[r2SCAN meta-GGA] monoclinic V2Mo2Al [C2/m, monoclinic]: magnetic moment = 0.00 μB per formula unit
[r2SCAN meta-GGA] orthorhombic PrAg5Al7 [Imm2, orthorhombic] (remark: 4f moments left out): magnetic moment = 0.00 μB per formula unit
[BEEF-vdW] monoclinic Mn6S4SeTe [Cm, monoclinic] (remark: not the ground state): net magnetic moment = 29.76 μB/formula unit
[r2SCAN+rVV10] YHTe [P-6m2]: total magnetic moment = 0.00 μB per formula unit
[r2SCAN meta-GGA] triclinic Ca2PdV2O8 [P-1, triclinic]: net moment = 0.00 μB/formula unit
[DFT (PBE)] orthorhombic Rb2MgZnP2 [Pmmn, orthorhombic]: net moment = 0.00 μB/formula unit
[r2SCAN0] ν-DyBO3 [P-1] (remark: 4f moments left out): total magnetic moment = 0.00 μB per formula unit
[vdW-DF3-opt2] trigonal Bi2Se3 (bismuth selenide) [P-31c, trigonal]: net magnetic moment = 0.00 μB/formula unit
[r2SCAN meta-GGA] cubic ScTiMn4 [F-43m, cubic] (remark: doubtful; another spin order may be lower): net magnetic moment = 3.50 μB/formula unit
[vdW-DF-cx] tetragonal PtNi2CuCo4 [P4mm, tetragonal] (remark: another spin order may be lower): net magnetic moment = 8.36 μB/formula unit
[r2SCAN+rVV10] cubic PdBi4 [Im-3m, cubic]: magnetic moment = 0.00 μB per formula unit
[r2SCAN meta-GGA] hexagonal CsBaIrH6 [P6_3mc, hexagonal]: magnetic moment per formula unit = 0.00 μB
[r2SCAN meta-GGA] Mn8Co4SiGe3 [P-43m] (remark: another spin order may be lower): magnetic moment = 35.49 μB per formula unit
[r2SCAN meta-GGA] rhombohedral CaAc3H11 [R3m, rhombohedral]: total magnetic moment = 0.00 μB/formula unit
[r2SCAN meta-GGA] Fe2CoPt [P4/mmm]: total spin moment = 0.00 μB/formula unit
[r2SCAN+rVV10] InSb2Se [P-1]: net magnetic moment = 0.00 μB per formula unit
[vdW-DF-cx] trigonal Al2As2Te5 [P-3m1, trigonal]: total magnetic moment = 0.00 μB per formula unit
[vdW-DF3-opt2] orthorhombic ZrSb [Cmcm, orthorhombic]: total spin moment = 0.00 μB/formula unit
[r2SCAN meta-GGA] MgHf3N4 [P63/mmc]: total magnetic moment per formula unit = 0.00 μB
[r2SCAN meta-GGA] orthorhombic TbPdGa [Pnma, orthorhombic] (remark: 4f moments left out): net moment = 0.00 μB/formula unit
[r2SCAN+rVV10] monoclinic Sn2OS3 [P2/m, monoclinic]: total magnetic moment = 0.00 μB/formula unit
[DFT (PBE)] Ti4NiCd [P4/mmm]: magnetic moment per formula unit = 0.00 μB
[HSE06 hybrid DFT] MnIr2Ga [Fm-3m] (remark: other calculations of this phase find no net moment): total spin moment per formula unit = 4.30 μB
[r2SCAN meta-GGA] trigonal Mn2Ni4Zn3 [P-3m1, trigonal]: total magnetic moment = 9.24 μB/formula unit